{"compound": "C2MgMnO6", "space_group": "R-3", "method": "PET-OMat-S (machine-learned potential)", "unit cell volume (hexagonal axes) [Å³]": 305.8, "number of atoms in the cell": 30}
{"compound": "Be2BiBr8Cs", "space_group": "R-3", "method": "r2SCAN+rVV10", "unit-cell volume (hexagonal axes) [Å³]": 1085, "number of atoms in the cell": 36, "volume per atom [Å³]": 30.13}
{"compound": "Mo3SSe7W", "space_group": "P3m1", "method": "PBE+D3(BJ)", "unit cell volume (12 atoms) [Å³]": 232.6}
{"compound": "PbS4SiSr", "space_group": "P2_1/m", "method": "r2SCAN+rVV10", "unit-cell volume (14 atoms) [Å³]": 337.1}